DFT results

ScIn₂NpO₈ (Cmmm, orthorhombic) by r²SCAN -> energy offset between the first and second valence bands 0.20 eV
CaPdRuSi₂ (I4̄m2, tetragonal) by HSE -> minimum optical phonon frequency ω_min at the Γ point (imaginary modes negative) 165.4 1/cm
CaMg7 (P-6m2) by r²SCAN -> reflectivity (450 nm) 84 %, reflectivity (550 nm) 89 %, reflectivity (633 nm) 90 %, reflectivity (650 nm) 90 %
Cu₃Mg₂SbO₆ (R3̄c, rhombohedral) by r²SCAN+SOC (remark: The undoped crystal's own electrons and holes change the coefficient by 10 μV/K or more up to 10¹⁸ per cm³ at 900 K, and the second set's often at heavier doping and lower temperature too. Those values hang on the gap, and on giving electrons and holes the same relaxation time. r2SCAN usually makes a gap too narrow. HSE06 gives these bands a gap of 2.50 eV) -> equilibrium electron-hole pair density of the undoped crystal at 900 K 5.1e+16 per cm³
CaHf(PO₄)₂ (P3̄m1, trigonal) by r²SCAN -> cell volume per atom 13.1 Å^3/atom
SrAu2O2 (I41/amd) by r²SCAN (remark: has imaginary modes; without LO-TO splitting) -> top zone-centre optical mode 551 1/cm
BaCO₃ (R3m, rhombohedral) by r²SCAN -> NN C–O separation 1.29 Å, NN Ba–O separation 2.74 Å
Tl₂SrPbBr₆ (R3, rhombohedral) by HSE -> computed direct gap E_g,dir 4.332 eV